DFT results

| Formula | Method | Excess of the least direct gap over the band gap by HSE06 with spin-orbit coupling [eV] | Narrowing of HSE06's band gap by spin-orbit coupling [eV] |
|---|---|---|---|
| zinc-blende ZnTe | HSE06 with spin-orbit coupling | 0.00 | 0.31 |